Calculated properties

Calculations on Cs2CuBr2Cl2 [Cmce, No. 64] with r²SCAN+rVV10 yield a cell volume (Z = 4) of 917.3 Å³ and a volume per atom of 32.76 Å³.
With r2SCAN meta-GGA, we obtain for the Mn-Ni-Ru-Sn compound MnNiRuSn [F-43m, No. 216] a cell volume (Z = 4) of 232.5 Å³.